crystal & space group & case & theory & calculated largest spacing between adjacent energy levels near the Fermi level [eV] & calculated HOMO-LUMO gap [eV] \\
\hline
Cd$_{6}$S$_{5}$Se & P$\bar{4}$m2 & Hg-on-Cd substitution (site 1 of 3), 1-in-12 replacement & HSE06 & 1.780 & 1.780 \\